Computed values

DFT-r2SCAN predicts that titanium chromium phosphide (TiCrP) (space group P-62m) has a permittivity at 633 nm (ε1) of 4.9 and a permittivity at 633 nm (ε2) of 32. DFT-r2SCAN predicts that the Ba-Sr-Ag-Sn compound BaSr<sub>2</sub>Ag<sub>2</sub>Sn<sub>2</sub> (space group R-3m) has a permittivity at 633 nm (ε1) of 6.7 and a permittivity at 633 nm (ε2) of 18. r²SCAN+rVV10 gives Zr<sub>5</sub>P<sub>2</sub>Se<sub>4</sub> (space group R-3m) a permittivity at 633 nm (ε1) of 2.9 and a permittivity at 633 nm (ε2) of 19. DFT-r2SCAN predicts that ordered ScSe<sub>0.75</sub>S<sub>0.25</sub> (space group Cmmm) has a permittivity at 633 nm (ε1) of -5.4 and a permittivity at 633 nm (ε2) of 6.0. DFT-r2SCAN predicts that the Nb-Ir-Zn compound Nb<sub>5</sub>Ir<sub>4</sub>Zn (space group P4/mmm) has a permittivity at 633 nm (ε1) of 14 and a permittivity at 633 nm (ε2) of 24. DFT-r2SCAN predicts that Zr4PdZn3 (space group P4/mmm) has a permittivity at 633 nm (ε1) of 0.75 and a permittivity at 633 nm (ε2) of 22. DFT-r2SCAN predicts that the Ca-Ag-Zn compound CaAg<sub>2</sub>Zn<sub>9</sub> (space group R-3m) has a permittivity at 633 nm (ε1) of -6.5 and a permittivity at 633 nm (ε2) of 28. DFT-r2SCAN gives Ba2Pd6AlGe (space group C2/m) a permittivity at 633 nm (ε1) of 3.5 and a permittivity at 633 nm (ε2) of 18.